First-principles data

Within r2SCAN shifted to the HSE06 gap, K2PbZr3O8 [R3m, No. 160] is found to have a n_o(589 nm) of 2.02 and a n_c(589 nm) of 1.87. Ti4AlN2 [Cmcm, No. 63] was studied in r2SCAN, where its shear elastic modulus equals 120 GPa and its elastic modulus equals 295 GPa. ZnV3O7 [Pnma, No. 62] was studied in r2SCAN+U, where its effective DOS N_v (T = 300 K) equals 1.4e+21 cm⁻³, its E(VB) − E(VB−1) in the spin channel of the valence-band maximum equals 0.00 eV and its magnitude of the VBM offset between spin channels equals 1.88 eV. MgGaAsTe [Pca21] was studied in r2SCAN+rVV10, where its volume equals 27 Å³ per atom. Within r2SCAN+U+rVV10, RbLi2MnCl6 [P1, No. 1] is found to have an E(VB) − E(VB−1) in the spin channel of the valence-band maximum of 0.36 eV and a magnitude of the VBM offset between spin channels of 0.43 eV. Y8IrGe3Te4 [R-3m] was studied in r2SCAN+rVV10, where its formation energy from the elements equals -1.3 eV per atom. NiRh5In6 [P2/m, No. 10] was studied in r2SCAN, where its 46 component of the elastic stiffness tensor in Voigt notation equals 6.2 GPa. Within DD-r2SCANH, C3H20Cl2N2O5Pt [P-1] is found to have a calculated E_gap of 5.8 eV. Within HSE06, fluorine substituting for oxygen (FO) in R-Nb2O5 (site 4i at 0.15 0 0.51) (remark: further charges may be stable) is found to have a zero-phonon line energy E_ZPL for capture of a hole by the defect with charge 0 of 3.32 eV, a structural relaxation energy after a defect of charge 0 captures a hole of 0.43 eV, a mean energy of the phonons coupled to hole capture by a centre of charge 0 of 92 meV, a lower limit of the Huang-Rhys parameter for hole capture at q = 0 of 4.6, a classical barrier for nonradiative hole capture in charge state 0 of 4.92 eV and a photoluminescence peak energy for radiative recombination of a valence-band hole with the defect in charge state 0 of 2.89 eV. Within HSE06, La2MnN3 [Immm, No. 71] is found to have a calculated E_gap of 0.7 eV. InGeSbO6 [P42nm, No. 102] was studied in r2SCAN, where its DOS effective mass m_d* of the conduction band equals 0.23 m_0, its N_c at 300 K equals 2.7e+18 cm⁻³, its energy offset of the second conduction band from the first equals 2.49 eV, its m_h equals 1.7 m_0, its m*_DOS,h equals 1.6 m_0 and its effective DOS N_v (T = 300 K) equals 5.2e+19 cm⁻³. C12H11N3OS [P-1, No. 2] was studied in r2SCAN+rVV10, where its B_0 equals 14 GPa.